DFT results

hafnium iron silver arsenide HfFe3Ag2As4 in P21/m, no. 11 by r2SCAN+rVV10 → cell volume V 688.4 Å³, number of atoms in the cell 40
hexagonal vanadium disilicide by optPBE-vdW → volume of the conventional unit cell (Z = 3) 116.7 Å³
tantalum niobium sulfide TaNbS in P4/nmm, no. 129 by r2SCAN+rVV10 → unit cell volume 101.3 Å³, number of atoms in the cell 6
NaNbB2O6 in C2/c by DFT (r2SCAN) → volume of the unit cell 376.0 Å³, number of atoms in the cell 40
CoIn2 intermetallic in P4/mmm, no. 123 by AM05 → conventional cell volume 56.47 Å³, number of atoms in the cell 3
double perovskite TiCa2SiO6 by PW91 → volume of the conventional unit cell 418.1 Å³, number of formula units Z 4, volume per atom 10.45 Å³
titanium gallium nitride Ti6Ga2N in I4/mmm, no. 139 by DFT (PBEsol) → unit-cell volume (Z = 2) 260.3 Å³
LaAlP2 in P3m1 by WC → cell volume V (Z = 1) 108.5 Å³
Heusler Co2TiSn in Fm-3m by DFT (r2SCAN) → unit cell volume (Z = 4) 222.1 Å³
anti-K2NiF4-type Ba4As2O by r2SCAN+rVV10 → unit cell volume (14 atoms) 454.4 Å³, volume per atom 32.46 Å³
GeSn3O8 in Pmmm, no. 47 by rigid-ion Morse (force field) → unit-cell volume 135.8 Å³, number of atoms in the cell 12, volume per atom 11.32 Å³
Fe3GaSn2 intermetallic in P6/mmm, no. 191 by MACE-MPA-0 (machine-learned potential) (remark: not the ground state) → cell volume V 102.1 Å³, number of atoms in the cell 6